First-principles data

HSE06+D3 run on chalcopyrite AgGaS2 (I-42d) finished: formation energy from the elements = -0.63 eV per atom [lab value: formation enthalpy = -302.8 kJ/mol (298 K, EMF)]
r2SCAN run on InAu3La2 (Fmmm) finished: mean La Bader volume = 22.2 Å^3, mean Au Bader volume = 27.0 Å^3, mean In Bader volume = 23.7 Å^3
HSE06 run on C8H6F8N4O8 (P21/c) finished: theoretical VBM–CBM gap = 5.74 eV
r²SCAN+rVV10 run on PbCdSiS4 (Ama2) finished: magnetization M = 0.00 μB/atom
r2SCAN run on K2C2O4 (dipotassium oxalate) (Pbam) finished: ΔE(VB1–VB2) = 0.11 eV
r2SCAN run on SnZrRu2 (Fm-3m), at 600 K finished: median mean free path of heat-carrying phonons = 17 nm, median velocity of the phonons responsible for heat conduction = 2.3 km s⁻¹, median relaxation time τ of the heat carriers = 8.0 ps
r2SCAN run on BiMgCa (I4/mmm) finished: unit-cell parameter a = 4.542 Å, c = 16.41 Å, ρ = 5.364 g/cm³, mean NN distance = 3.190 Å
r²SCAN+rVV10 run on Se0.32Te0.29Ge0.25In0.14 glass (remark: a learned potential made the glass) finished: mass density = 5.274 g/cm³, Young's modulus (Y) = 27.575 GPa, average atomic coordination = 3.020, bond length (mean) = 2.637 Å, E_form = -0.209 eV per atom
r2SCAN run on Al4MgSc5 (P4/mmm) finished: theoretical VBM–CBM gap = 0.00 eV
HSE06 run on RbAuO2 (Cmcm) finished: electronic part of the relative permittivity (εel) = 3.23, optical index n = 1.80, linear birefringence = 0.668, sub-bandgap reflectance = 0.081, αe = 8.82 Å³ per formula unit
r2SCAN run on Cs2CuCl5 (I4mm) finished: band gap Eg neglecting spin-orbit coupling (r2SCAN) = 0.39 eV
r2SCAN run on Pd8La3Sr (R3m) finished: resistivity–mean free path product along the worst axis = 21.7 ×10⁻¹⁶ Ω m²